{"formula": "ordered HgSe₀.₅Te₀.₅", "sg": "#121", "xc": "PET-OMAD-S (machine-learned potential)", "formation energy [eV/atom]": -0.2}
{"formula": "Fe₀.₂₅Sn₀.₇₅Pt₃", "sg": "#221", "case": "chemically disordered alloy", "xc": "r2SCAN meta-GGA", "formation energy [eV/atom]": -0.4}
{"formula": "La6Bi3AsTe2", "sg": "C2/m", "xc": "r2SCAN+rVV10", "band centre from the Fermi level (filled shells, Bi 6p) [eV]": -2.18, "electrons per atom (filled shells, As 4s)": 1.5, "band centre from the Fermi level (filled shells, As 4s) [eV]": -10.47, "electrons per atom (filled shells, As 4p)": 3.8, "band centre from the Fermi level (filled shells, As 4p) [eV]": -2.57, "electrons per atom (filled shells, Te 5s)": 1.6}
{"formula": "monoclinic HfO₂", "case": "vacancy–hydrogen defect pair (V_Hf–Hᵢ)", "xc": "PBE0", "remark": "the host may rearrange around v_Hf(-2)", "binding energy (positive if they attract) (v_Hf(-2) + H_i(+1) → v_Hf–H_i(-1)) [eV]": 2.08}
{"formula": "Mg₇In₃", "sg": "#12", "xc": "r2SCAN meta-GGA", "permittivity at 633 nm (ε1)": -34, "permittivity at 633 nm (ε2)": 19}
{"formula": "Sc₃Cu₆Ga₅", "sg": "#71", "xc": "r2SCAN meta-GGA", "mean Bader basin volume (Sc) [Å³]": 11.5, "mean Bader basin volume (Cu) [Å³]": 15.0, "mean Bader basin volume (Ga) [Å³]": 17.4}
{"formula": "costibite CoSbS", "sg": "#31", "xc": "HSE06 + spin-orbit coupling", "undoped conductivity over relaxation time (300 K) [×10¹⁸ per Ω m s]": 2.2e-05, "undoped conductivity over relaxation time (600 K) [×10¹⁸ per Ω m s]": 0.021, "undoped conductivity over relaxation time (900 K) [×10¹⁸ per Ω m s]": 0.28}
{"formula": "CoB", "sg": "#63", "xc": "r2SCAN meta-GGA", "colour CIELAB (L*)": 78, "colour CIELAB (a*)": -2, "colour CIELAB (b*)": 4, "colour CIELAB (C*)": 4}
{"formula": "CaRu2Ge2", "sg": "I4/mmm", "xc": "r2SCAN meta-GGA", "volume [Å³/atom]": 18}
{"formula": "cubic Ni₄N", "xc": "PBEsol+DMFT", "largest lasting moment of a d shell in the paramagnet [μB]": 0.796, "largest instantaneous moment of a d shell [μB]": 1.070}
{"formula": "SnGe₁₁Si₂", "sg": "#8", "case": "neutral germanium monovacancy (VGe) (site 9 of 11), 42-atom cell", "xc": "DFT-LDA", "computed gap between filled and empty levels [eV]": 0.000}
{"formula": "Rb5ICl4", "sg": "C2/m", "xc": "r2SCAN + spin-orbit coupling", "valence spin splitting [meV]": 0.00, "valence spin splitting coefficient α [eV Å]": 0.00, "conduction spin splitting [meV]": 0.00, "conduction spin splitting coefficient α [eV Å]": 0.00}
{"formula": "Sc₃CuS (001) surface", "sg": "#63", "case": "top layer ScCu, then Sc and, on the other side, top layer Sc, then S", "xc": "r2SCAN meta-GGA", "mean surface energy [J/m²]": 1.34, "mean tensile surface stress averaged over directions [N/m]": 0.2}
{"formula": "BaGa₂Se₄", "sg": "#66", "case": "erbium substitutional on barium (ErBa), in the growth that favours it most", "xc": "r2SCAN+rVV10 with HSE06 band edges", "formation energy with Fermi level in mid gap [eV]": 0.81}
{"formula": "La₂Ge₂Te", "sg": "#166", "xc": "r2SCAN+rVV10", "formation energy [eV/atom]": -1.3}
{"formula": "Fm-3m PbTe(111) on P63mc ZnS(0001)A [4H polytype]", "xc": "r2SCAN+rVV10 with HSE06 band edges", "valence offset (film less substrate) [eV]": 2.02}
{"formula": "ScTiCuAl4Si", "sg": "Pmm2", "xc": "DFT (PBEsol)", "density [g/cm³]": 4.02, "energy above competing phases [meV/atom]": 67, "states at Fermi level [per eV per atom]": 0.29}
{"formula": "RbClO4", "sg": "Pnma", "case": "holes", "xc": "r2SCAN + spin-orbit coupling", "remark": "The holes are so heavy that they may hop rather than move in bands, which the calculation assumes", "highest power factor over relaxation time (300 K) [×10¹⁰ W/(m K² s)]": 6.1, "highest power factor over relaxation time (900 K) [×10¹⁰ W/(m K² s)]": 5.1}
{"formula": "CaAg₂", "sg": "#74", "case": "neutral calcium monovacancy (VCa), 24-atom cell", "xc": "optB88-vdW", "density of states within about 0.4 eV of the Fermi level [states/eV per atom]": 0.367}
{"formula": "CuInHfS₄", "sg": "#74", "xc": "r2SCAN meta-GGA", "shear modulus [GPa]": 34.8, "Young's modulus [GPa]": 91.6, "Poisson ratio": 0.31, "density [g/cm³]": 5.59, "hydrostatic bulk modulus [GPa]": 82.3, "universal anisotropy index": 0.50}
{"formula": "BaAgAl3", "sg": "I4mm", "xc": "r2SCAN meta-GGA", "elastic constant (C11) [GPa]": 106, "elastic constant (C12) [GPa]": 18.8, "elastic constant (C13) [GPa]": 44.8, "elastic constant (C33) [GPa]": 81.6, "elastic constant (C44) [GPa]": 44.7, "elastic constant (C66) [GPa]": 30.2}
{"formula": "BaCa₂OsO₆(O₂)", "sg": "#2", "xc": "HSE06 hybrid DFT", "computed band gap [eV]": 0.9}
{"formula": "IrTa(PO₄)₃", "sg": "#1", "xc": "HSE06 hybrid DFT", "electronic permittivity": 3.39, "refractive index": 1.84, "birefringence": 0.047, "reflectance below the gap": 0.087, "electronic polarisability [Å³ per formula unit]": 24.1}
{"formula": "Ca₃In₂Sn₃", "sg": "#63", "xc": "r2SCAN meta-GGA", "plasma frequency [eV]": 2.39, "rms Fermi velocity [×10⁵ m/s]": 3.39, "resistivity times mean free path [×10⁻¹⁶ Ω m²]": 32.5, "lowest plasma frequency [eV]": 2.16, "highest plasma frequency [eV]": 2.53, "resistivity times mean free path along best axis [×10⁻¹⁶ Ω m²]": 30.0}